Br1 I1 K2 [R-3m, #166]
functional: r2SCAN+rVV10
phonon entropy at 50 K: 41.6 J/(mol K)
phonon entropy at 100 K: 93.6 J/(mol K)
phonon entropy at 200 K: 157.2 J/(mol K)
phonon entropy at 298 K: 196.0 J/(mol K)
phonon entropy at 600 K: 265.2 J/(mol K)
phonon entropy at 1000 K: 316.0 J/(mol K)

rock-salt CaSe [Fm-3m]
functional: PET-OMAD-S (machine-learned potential)
linear CTE α_avg (300 K): 15.17 ×10⁻⁶ K⁻¹
Grüneisen γ(300 K): 1.407
constant-pressure heat capacity (Cp) at room temperature: 48.56 J/(mol K)
S at 298.15 K: 70.66 J/(mol K)
observed: heat capacity = 11.5 cal/(mol K) (298.15 K), standard entropy = 66.94 J/(mol K)

amorphous cobalt-zirconium-yttrium-iron (63 at.% Co, 14 at.% Zr, 12 at.% Y and 11 at.% Fe)
functional: r²SCAN
remark: a learned potential made the glass
vibrational entropy (300 K): 4.07 k_B per atom
zero-point energy (ZPE): 31.0 meV/atom

CrB-type VB [Cmcm]
functional: r²SCAN
phonon entropy at 50 K: 0.2 J/(mol K)
phonon entropy at 100 K: 2.2 J/(mol K)
phonon entropy at 200 K: 12.0 J/(mol K)
phonon entropy at 298 K: 23.0 J/(mol K)
phonon entropy at 600 K: 50.4 J/(mol K)
phonon entropy at 1000 K: 74.0 J/(mol K)
observed: standard entropy = 29.29 J/(mol K) (298 K)

Cd1 Se4 Zn3 [Amm2, #38]
functional: r2SCAN+rVV10
heat capacity at 50 K and constant volume: 71.2 J/(mol K)
heat capacity at 100 K and constant volume: 136.8 J/(mol K)
heat capacity at 200 K and constant volume: 179.2 J/(mol K)
heat capacity at 298 K and constant volume: 189.6 J/(mol K)
heat capacity at 600 K and constant volume: 196.8 J/(mol K)
heat capacity at 1000 K and constant volume: 198.4 J/(mol K)

Cu2 Mg1 N4 W1 [I-42m, #121], +1.5% uniaxial strain along [100]
functional: PBEsol+DMFT
γ: 10.808 mJ/(mol K²)

Ba2 Ga1 Ge1 N1 [P2₁/m, #11]
functional: r2SCAN+rVV10
heat capacity at 50 K and constant volume: 49.5 J/(mol K)
heat capacity at 100 K and constant volume: 85.0 J/(mol K)
heat capacity at 200 K and constant volume: 108.5 J/(mol K)
heat capacity at 298 K and constant volume: 116.0 J/(mol K)
heat capacity at 600 K and constant volume: 122.0 J/(mol K)
heat capacity at 1000 K and constant volume: 124.0 J/(mol K)

amorphous Na₁₃.₃O₆₀Si₂₆.₇
functional: r2SCAN+rVV10
remark: a learned potential made the glass
vibrational entropy (300 K): 2.04 k_B per atom
zero-point energy (ZPE): 92.4 meV/atom

La3NiPt [C2/m]
functional: r²SCAN
ΔE_hull: 57 meV/atom
cohesive energy E_c: 5.02 eV per atom
electronic DOS g(E_F): 0.91 per eV per atom
band-structure Sommerfeld coefficient γ_band: 10.70 mJ/(mol K²)
ρ: 8.09 g/cm^3
formation enthalpy with spin-orbit coupling: -0.588 eV per atom

Hf2 N4 Sc1 Zr1 [P2/m, #10]
functional: r²SCAN
ΔE_hull: 23 meV/atom
cohesive energy E_c: 7.22 eV per atom
electronic DOS g(E_F): 0.27 per eV per atom
band-structure Sommerfeld coefficient γ_band: 5.04 mJ/(mol K²)
ρ: 9.79 g/cm^3
formation enthalpy with spin-orbit coupling: -2.015 eV per atom

CeP [Fm-3m]
functional: r2SCAN+rVV10
ΔE_hull: 0.0 meV/atom
cohesive energy E_c: 5.68 eV per atom
electronic DOS g(E_F): 1.22 per eV per atom
band-structure Sommerfeld coefficient γ_band: 5.76 mJ/(mol K²)
ρ: 5.55 g/cm^3
observed: density = 5.56 g/cm³ (X-ray)

Ga2 In1 Sr4 [R-3m, #166]
functional: r²SCAN
ΔE_hull: 107 meV/atom
cohesive energy E_c: 2.55 eV per atom
electronic DOS g(E_F): 0.47 per eV per atom
band-structure Sommerfeld coefficient γ_band: 7.70 mJ/(mol K²)
ρ: 4.12 g/cm^3

Al1 Co1 Sc1 [P-62m, #189]
functional: r²SCAN
ΔE_hull: 70 meV/atom
cohesive energy E_c: 4.52 eV per atom
electronic DOS g(E_F): 0.55 per eV per atom
band-structure Sommerfeld coefficient γ_band: 3.90 mJ/(mol K²)
ρ: 4.64 g/cm^3

Ge1 N1 Sc2 [P6₃/mmc, #194]
functional: r2SCAN, harmonic
high-to-low edge ratio of the lowest-lying vibrational band gap at the r2SCAN level (1 if no gap opens): 1.19
zero-point energy (r2SCAN): 51.5 meV/atom
r²SCAN-calculated S_vib at 298 K: 96.0 J/(mol K)

B2 C1 S1 [I-42d, #122]
functional: PBEsol
S at 298.15 K: 29.080 J/(mol K)

Au1 Cu7 Pd4 [P-3m1, #164]
functional: r²SCAN
ΔE_hull: 43 meV/atom
cohesive energy E_c: 4.01 eV per atom
electronic DOS g(E_F): 0.31 per eV per atom
band-structure Sommerfeld coefficient γ_band: 8.8 mJ/(mol K²)
ρ: 11.2 g/cm^3
formation enthalpy with spin-orbit coupling: -0.085 eV per atom

Al1 V1 Zr1 [P4mm, #99]
functional: r²SCAN
ΔE_hull: 115 meV/atom
cohesive energy E_c: 4.93 eV per atom
electronic DOS g(E_F): 0.60 per eV per atom
band-structure Sommerfeld coefficient γ_band: 4.20 mJ/(mol K²)
ρ: 5.39 g/cm^3

Sr₂CuO₃ (distrontium cuprate) [Immm, #71], -2% uniaxial strain along [001]
functional: PBEsol+DMFT
remark: doubtful: the run may have ended in a false, metastable or unconverged electronic or spin state
γ: 2.490 mJ/(mol K²)

Al4 Au1 Sr1 [Cmcm, #63]
functional: r²SCAN
ΔE_hull: 99 meV/atom
cohesive energy E_c: 3.62 eV per atom
electronic DOS g(E_F): 0.27 per eV per atom
band-structure Sommerfeld coefficient γ_band: 3.78 mJ/(mol K²)
ρ: 5.36 g/cm^3
formation enthalpy with spin-orbit coupling: -0.377 eV per atom

Zr3RhIrIn3 [P-6]
functional: r²SCAN
ΔE_hull: 0.0 meV/atom
cohesive energy E_c: 5.32 eV per atom
electronic DOS g(E_F): 0.34 per eV per atom
band-structure Sommerfeld coefficient γ_band: 6.48 mJ/(mol K²)
ρ: 9.42 g/cm^3
formation enthalpy with spin-orbit coupling: -0.717 eV per atom

Se8 V1 W3 [P-6m2, #187], -0.8% biaxial strain in the (10-10) plane
functional: PBEsol+DMFT
γ: 14.22 mJ/(mol K²)

Al1 Ga1 Ru2 [P4/mmm, #123]
functional: PBEsol+DMFT
γ: 9.624 mJ/(mol K²)

B2 C1 Fe2 Y1 [I4/mmm, #139]
functional: r²SCAN
ΔE_hull: 60 meV/atom
cohesive energy E_c: 5.94 eV per atom
electronic DOS g(E_F): 0.39 per eV per atom
band-structure Sommerfeld coefficient γ_band: 5.52 mJ/(mol K²)
ρ: 5.71 g/cm^3

Co2 Pt1 S4 [Fd-3m, #227]
functional: r²SCAN
heat capacity at 50 K and constant volume: 25.9 J/(mol K)
heat capacity at 100 K and constant volume: 72.1 J/(mol K)
heat capacity at 200 K and constant volume: 130.9 J/(mol K)
heat capacity at 298 K and constant volume: 152.6 J/(mol K)
heat capacity at 600 K and constant volume: 168.7 J/(mol K)
heat capacity at 1000 K and constant volume: 172.2 J/(mol K)